Q: What does DFT (r2SCAN) give for KTl (space group P63/mmc)?
A: The ħω_p is 0.79 eV, the rms Fermi velocity ⟨v_F²⟩^(1/2) is 2.60 ×10⁵ m/s, the product of resistivity and mean free path is 222 ×10⁻¹⁶ Ω m², the minimum plasma frequency is 0.27 eV, the largest intraband plasma frequency is 0.95 eV and the resistivity–mean free path product along the best axis is 154 ×10⁻¹⁶ Ω m².

Task: estimate the DFT (r2SCAN) result for Pd$_{5}$BiTe (space group P4/mmm).
Answer: elastic constant C$_{11}$ 156 GPa, elastic constant C$_{12}$ 97.8 GPa, elastic constant C$_{13}$ 119 GPa, elastic constant C$_{33}$ 143 GPa, elastic constant C$_{44}$ 37.2 GPa and elastic constant C$_{66}$ 6.1 GPa

Q: What does DFT (r2SCAN) give for YTh$_{2}$B$_{6}$C$_{3}$ (space group P6/mmm)?
A: The real part of the dielectric function at 633 nm is 2.5 and the imaginary dielectric function ε$_{2}$(633 nm) is 13.

Task: estimate the r2SCAN+U result for CuMnO$_{3}$ (space group P$\bar{1}$).
Answer: rms vibrational amplitude of copper along a single axis at T = 298 K 0.071 angstrom, rms vibrational amplitude of manganese along a single axis at T = 298 K 0.056 angstrom and rms vibrational amplitude of oxygen along a single axis at T = 298 K 0.070 angstrom

Q: What does DFT (LDA) give for VTi$_{2}$Si$_{3}$C$_{6}$ (space group P3m1) (-1% axial strain in the [11$\bar{2}$0] direction)?
A: The average DOS within approximately ±0.4 eV of the Fermi level is 0.306 states/eV per atom.

Task: estimate the r2SCAN+rVV10 result for La$_{2}$O$_{3}$(0001) [P$\bar{3}$m1]/Sm$_{2}$O$_{2}$S(0001) [P$\bar{3}$m1].
Answer: work of separation (WoS) 2.18 J/m^2, shortest film–substrate distance 2.35 angstrom and interfacial dipole energy -0.488 eV

Q: What does r2SCAN+rVV10 give for HfP2S7 (space group Fddd)?
A: The mean atomic volume is 24 Å³ per atom.

Q: What does DFT (r2SCAN) give for ordered In$_{1.75}$Ga$_{0.25}$O$_{3}$ (space group C2/c)?
A: The out-of-plane (⊥ ab) electron effective mass m* is 0.21 m0, the electron effective mass along b is 0.21 m0 and the electron effective mass m$_{e}$* along the a direction is 0.21 m0.

Q: What does DFT (r2SCAN) give for ordered ZnS$_{0.4}$Te$_{0.6}$ (space group Imm2)?
A: The m$_{h}$* (harmonic average over directions) is 0.373 m0 and the ω$_{max}$(Γ) of the simulation cell is 299.1 cm-1.

Task: estimate the AM05 result for ordered ZrSi$_{0.5}$Ge$_{0.5}$ (space group Pmn2$_{1}$).
Answer: calculated band-gap energy 0.0 eV

Task: estimate the hybrid DFT (HSE06) result for Pu2Cl3F (space group C2/m).
Answer: calculated band-gap energy 0.2 eV

Q: What does r2SCAN+U give for Mn$_{2}$VO$_{5}$ (space group C2/c) (remark: without scattering by spins)?
A: The a-axis lattice thermal conductivity κ$_{lat}$ at 300 K (r2SCAN+U, phonon BTE) is 4.85 W/(m K), the lattice thermal conductivity along the b axis at 300 K (BTE, r2SCAN+U) is 3.36 W/(m K), the r²SCAN+U Boltzmann transport lattice thermal conductivity κ$_{lat}$ along [001] at 300 K is 3.41 W/(m K), the maximum directional κ$_{L}$ at 300 K from the r2SCAN+U phonon Boltzmann transport equation is 4.88 W/(m K) and the orientation-averaged κ$_{ph}$ at 300 K with all elements monoisotopic (Boltzmann transport, r2SCAN with a Hubbard U correction) is 3.62 W/(m K).